Computed values

Q: What does r2SCAN give for triclinic Cu1 F6 Ir1 [No. 2] (evaluated at temperature T = 300 K)?
A: The lattice thermal conductivity is 5.3 W/(m K), the isotopically pure lattice thermal conductivity is 5.3 W/(m K), the lattice thermal conductivity in 100 nm grains is 4.1 W/(m K), the lattice thermal diffusivity is 1.9 mm²/s, the isochoric heat capacity is 2.82 MJ/(m³ K) and the heat capacity weighted anharmonic linewidth percent of frequency is 3.1.

Q: What does r2SCAN+rVV10 give for triclinic Hg1 O3 V1 [No. 2] (evaluated at temperature T = 300 K)?
A: The lattice thermal conductivity is 2.1 W/(m K), the isotopically pure lattice thermal conductivity is 2.1 W/(m K), the lattice thermal conductivity in 100 nm grains is 1.9 W/(m K), the lattice thermal diffusivity is 0.93 mm²/s, the isochoric heat capacity is 2.26 MJ/(m³ K) and the heat capacity weighted anharmonic linewidth percent of frequency is 3.2.

Task: estimate the r2SCAN result for triclinic Ba1 Cu2 S3 Se1 Si1 [No. 1] (evaluated at temperature T = 300 K).
Answer: lattice thermal conductivity (a) 0.74 W/(m K), lattice thermal conductivity (b) 0.94 W/(m K) and lattice thermal conductivity (c) 0.61 W/(m K)

Q: What does r2SCAN give for TiAs2O7 [C2/c] (at 600 K)?
A: The lattice thermal conductivity is 3.4 W/(m K), the isotopically pure lattice thermal conductivity is 3.4 W/(m K), the lattice thermal conductivity in 100 nm grains is 2.8 W/(m K), the lattice thermal diffusivity is 1.1 mm²/s, the isochoric heat capacity is 2.94 MJ/(m³ K) and the heat capacity weighted anharmonic linewidth percent of frequency is 3.8.

Task: estimate the r2SCAN result for orthorhombic Mg1 Mn1 S4 V1 [No. 44] (evaluated at temperature T = 600 K) (remark: metallic, and in good metals electrons carry most of the heat; the lattice part leaves out scattering by electrons, so may be too high).
Answer: lattice thermal conductivity 2.6 W/(m K), isotopically pure lattice thermal conductivity 2.6 W/(m K), lattice thermal conductivity in 100 nm grains 2.0 W/(m K), lattice thermal diffusivity 1.2 mm²/s, isochoric heat capacity 2.10 MJ/(m³ K) and heat capacity weighted anharmonic linewidth percent of frequency 3.9

Q: What does r2SCAN give for rhombohedral magnesium sulfide (MgS) [No. 160] (evaluated at temperature T = 300 K)?
A: The lattice thermal conductivity (a) is 32 W/(m K), the lattice thermal conductivity (b) is 32 W/(m K) and the lattice thermal conductivity (c) is 25 W/(m K).

Task: estimate the r2SCAN result for pyrochlore ytterbium pyrogermanate (evaluated at temperature T = 300 K).
Answer: lattice thermal conductivity 7.1 W/(m K), isotopically pure lattice thermal conductivity 7.2 W/(m K), lattice thermal conductivity in 100 nm grains 4.2 W/(m K), lattice thermal diffusivity 2.5 mm²/s, isochoric heat capacity 2.85 MJ/(m³ K) and heat capacity weighted anharmonic linewidth percent of frequency 2.0

Q: What does r2SCAN give for feldspar-type SrGa2Si2O8 (evaluated at temperature T = 300 K)?
A: The lattice thermal conductivity is 1.1 W/(m K), the isotopically pure lattice thermal conductivity is 1.1 W/(m K), the lattice thermal conductivity in 100 nm grains is 1.0 W/(m K), the lattice thermal diffusivity is 0.54 mm²/s, the isochoric heat capacity is 2.02 MJ/(m³ K) and the heat capacity weighted anharmonic linewidth percent of frequency is 4.5.

Task: estimate the r2SCAN result for orthorhombic Cr1 Mg1 S4 Y1 [No. 74] (evaluated at temperature T = 600 K).
Answer: lattice thermal conductivity 4.1 W/(m K), isotopically pure lattice thermal conductivity 4.1 W/(m K), lattice thermal conductivity in 100 nm grains 2.6 W/(m K), lattice thermal diffusivity 2.2 mm²/s, isochoric heat capacity 1.86 MJ/(m³ K) and heat capacity weighted anharmonic linewidth percent of frequency 2.4

Task: estimate the r2SCAN+rVV10 result for Ca3SbP [Pmmn] (at 300 K).
Answer: lattice thermal conductivity 1.4 W/(m K), isotopically pure lattice thermal conductivity 1.4 W/(m K), lattice thermal conductivity in 100 nm grains 1.2 W/(m K), lattice thermal diffusivity 1.0 mm²/s, isochoric heat capacity 1.37 MJ/(m³ K) and heat capacity weighted anharmonic linewidth percent of frequency 5.5

Q: What does r2SCAN give for cubic Mn1 Ru1 Sn1 Ta1 [No. 216] (evaluated at temperature T = 300 K)?
A: The lattice thermal conductivity is 19 W/(m K), the isotopically pure lattice thermal conductivity is 20 W/(m K), the lattice thermal conductivity in 100 nm grains is 12 W/(m K), the lattice thermal diffusivity is 7.4 mm²/s, the isochoric heat capacity is 2.55 MJ/(m³ K) and the heat capacity weighted anharmonic linewidth percent of frequency is 0.42.

Task: estimate the r2SCAN result for orthorhombic F5 Ga1 Mg1 [No. 20] (evaluated at temperature T = 300 K).
Answer: lattice thermal conductivity 6.0 W/(m K), isotopically pure lattice thermal conductivity 6.0 W/(m K), lattice thermal conductivity in 100 nm grains 4.1 W/(m K), lattice thermal diffusivity 1.9 mm²/s, isochoric heat capacity 3.06 MJ/(m³ K) and heat capacity weighted anharmonic linewidth percent of frequency 2.0

Task: estimate the r2SCAN result for trigonal Ir1 O6 Sr1 Ti1 [No. 149] (evaluated at temperature T = 300 K).
Answer: lattice thermal conductivity 3.7 W/(m K), isotopically pure lattice thermal conductivity 3.7 W/(m K), lattice thermal conductivity in 100 nm grains 2.8 W/(m K), lattice thermal diffusivity 1.6 mm²/s, isochoric heat capacity 2.31 MJ/(m³ K) and heat capacity weighted anharmonic linewidth percent of frequency 3.2

Task: estimate the r2SCAN result for antiperovskite Ca3BiN [No. 221] (evaluated at temperature T = 600 K).
Answer: lattice thermal conductivity 2.5 W/(m K), isotopically pure lattice thermal conductivity 2.6 W/(m K), lattice thermal conductivity in 100 nm grains 2.1 W/(m K), lattice thermal diffusivity 1.5 mm²/s, isochoric heat capacity 1.74 MJ/(m³ K) and heat capacity weighted anharmonic linewidth percent of frequency 4.7

Task: estimate the r2SCAN+rVV10 result for shcherbinaite (vanadium pentoxide) (evaluated at temperature T = 300 K).
Answer: lattice thermal conductivity 6.9 W/(m K), isotopically pure lattice thermal conductivity 7.0 W/(m K), lattice thermal conductivity in 100 nm grains 5.3 W/(m K), lattice thermal diffusivity 2.9 mm²/s, isochoric heat capacity 2.39 MJ/(m³ K) and heat capacity weighted anharmonic linewidth percent of frequency 2.4
Measurements on V2O5 (Pmmn) find a thermal conductivity of 4.4 W/(m K) (298 K).

Task: estimate the r2SCAN result for monoclinic Ba1 O8 P2 Si1 [No. 12] (evaluated at temperature T = 600 K).
Answer: lattice thermal conductivity (a) 2.8 W/(m K), lattice thermal conductivity (b) 4.3 W/(m K) and lattice thermal conductivity (c) 1.6 W/(m K)

Q: What does r2SCAN give for hexagonal Mn1 Nd4 O1 Se6 [No. 186] (evaluated at temperature T = 300 K)?
A: The lattice thermal conductivity is 0.53 W/(m K), the isotopically pure lattice thermal conductivity is 0.54 W/(m K), the lattice thermal conductivity in 100 nm grains is 0.50 W/(m K), the lattice thermal diffusivity is 0.32 mm²/s, the isochoric heat capacity is 1.66 MJ/(m³ K) and the heat capacity weighted anharmonic linewidth percent of frequency is 5.5.

Task: estimate the r2SCAN result for rhombohedral Cu1 F6 Ga1 [No. 148] (evaluated at temperature T = 600 K).
Answer: lattice thermal conductivity 6.4 W/(m K), isotopically pure lattice thermal conductivity 6.4 W/(m K), lattice thermal conductivity in 100 nm grains 5.2 W/(m K), lattice thermal diffusivity 1.8 mm²/s, isochoric heat capacity 3.52 MJ/(m³ K) and heat capacity weighted anharmonic linewidth percent of frequency 3.9

Task: estimate the r2SCAN result for monoclinic Cl1 Dy1 S1 [No. 14] (evaluated at temperature T = 600 K).
Answer: lattice thermal conductivity 1.4 W/(m K), isotopically pure lattice thermal conductivity 1.4 W/(m K), lattice thermal conductivity in 100 nm grains 1.2 W/(m K), lattice thermal diffusivity 0.83 mm²/s, isochoric heat capacity 1.66 MJ/(m³ K) and heat capacity weighted anharmonic linewidth percent of frequency 5.1

Task: estimate the r2SCAN result for monoclinic H1 O6 Sr1 Te1 V1 [No. 14] (evaluated at temperature T = 300 K).
Answer: lattice thermal conductivity 1.6 W/(m K), isotopically pure lattice thermal conductivity 1.6 W/(m K), lattice thermal conductivity in 100 nm grains 1.4 W/(m K), lattice thermal diffusivity 0.75 mm²/s and isochoric heat capacity 2.08 MJ/(m³ K)

Task: estimate the r2SCAN result for triclinic Hf3 Lu4 O12 [No. 2] (evaluated at temperature T = 300 K).
Answer: lattice thermal conductivity 5.8 W/(m K), isotopically pure lattice thermal conductivity 5.8 W/(m K), lattice thermal conductivity in 100 nm grains 3.6 W/(m K), lattice thermal diffusivity 2.2 mm²/s, isochoric heat capacity 2.58 MJ/(m³ K) and heat capacity weighted anharmonic linewidth percent of frequency 2.1

Q: What does r2SCAN give for orthorhombic Ca2 Ga1 Mn1 S5 [No. 36] (evaluated at temperature T = 300 K)?
A: The lattice thermal conductivity (a) is 4.6 W/(m K), the lattice thermal conductivity (b) is 1.2 W/(m K) and the lattice thermal conductivity (c) is 1.5 W/(m K).

Q: What does r2SCAN give for monoclinic S6 Sc3 Y1 [No. 11] (evaluated at temperature T = 300 K)?
A: The lattice thermal conductivity is 3.1 W/(m K), the isotopically pure lattice thermal conductivity is 3.2 W/(m K), the lattice thermal conductivity in 100 nm grains is 2.5 W/(m K), the lattice thermal diffusivity is 1.7 mm²/s, the isochoric heat capacity is 1.84 MJ/(m³ K) and the heat capacity weighted anharmonic linewidth percent of frequency is 1.6.

Task: estimate the r2SCAN+U result for VO2 [Pnma] (at 600 K).
Answer: lattice thermal conductivity (a) 4.1 W/(m K), lattice thermal conductivity (b) 5.0 W/(m K) and lattice thermal conductivity (c) 4.2 W/(m K)

Q: What does r2SCAN+rVV10 give for tetragonal K2 Mg1 Sn1 Te4 [No. 121] (evaluated at temperature T = 300 K)?
A: The lattice thermal conductivity is 1.3 W/(m K), the isotopically pure lattice thermal conductivity is 1.3 W/(m K), the lattice thermal conductivity in 100 nm grains is 0.94 W/(m K), the lattice thermal diffusivity is 1.1 mm²/s, the isochoric heat capacity is 1.19 MJ/(m³ K) and the heat capacity weighted anharmonic linewidth percent of frequency is 2.3.

Q: What does r2SCAN give for monoclinic Ba1 Cu1 P3 Si2 [No. 11] (evaluated at temperature T = 300 K)?
A: The lattice thermal conductivity is 1.7 W/(m K), the isotopically pure lattice thermal conductivity is 1.7 W/(m K), the lattice thermal conductivity in 100 nm grains is 1.3 W/(m K), the lattice thermal diffusivity is 1.0 mm²/s, the isochoric heat capacity is 1.65 MJ/(m³ K) and the heat capacity weighted anharmonic linewidth percent of frequency is 1.7.

Q: What does r2SCAN+rVV10 give for monoclinic Bi2 O10 Te2 W1 [No. 15] (evaluated at temperature T = 300 K)?
A: The lattice thermal conductivity (a) is 1.8 W/(m K), the lattice thermal conductivity (b) is 2.1 W/(m K) and the lattice thermal conductivity (c) is 2.1 W/(m K).

Task: estimate the r2SCAN+rVV10 result for Ca3As2P [P-62m] (at 600 K).
Answer: lattice thermal conductivity (a) 2.2 W/(m K), lattice thermal conductivity (b) 2.2 W/(m K) and lattice thermal conductivity (c) 2.6 W/(m K)

Q: What does r2SCAN give for monoclinic As1 Ge2 P3 Zn2 [No. 5] (evaluated at temperature T = 600 K)?
A: The lattice thermal conductivity is 13 W/(m K), the isotopically pure lattice thermal conductivity is 13 W/(m K), the lattice thermal conductivity in 100 nm grains is 5.5 W/(m K), the lattice thermal diffusivity is 6.4 mm²/s, the isochoric heat capacity is 1.96 MJ/(m³ K) and the heat capacity weighted anharmonic linewidth percent of frequency is 1.7.

Task: estimate the r2SCAN result for LiCaGaF6 [P-31c] (at 300 K).
Answer: lattice thermal conductivity 4.0 W/(m K), isotopically pure lattice thermal conductivity 4.0 W/(m K), lattice thermal conductivity in 100 nm grains 3.2 W/(m K), lattice thermal diffusivity 1.4 mm²/s, isochoric heat capacity 2.85 MJ/(m³ K) and heat capacity weighted anharmonic linewidth percent of frequency 4.1

Q: What does r2SCAN+rVV10 give for monoclinic Cu1 Ga1 Se1 Te1 [No. 9] (evaluated at temperature T = 600 K)?
A: The lattice thermal conductivity (a) is 3.9 W/(m K), the lattice thermal conductivity (b) is 3.7 W/(m K) and the lattice thermal conductivity (c) is 4.1 W/(m K).

Q: What does r2SCAN give for triclinic Ca2 Cr1 N3 [No. 2] (evaluated at temperature T = 300 K)?
A: The lattice thermal conductivity (a) is 4.2 W/(m K), the lattice thermal conductivity (b) is 6.1 W/(m K) and the lattice thermal conductivity (c) is 6.5 W/(m K).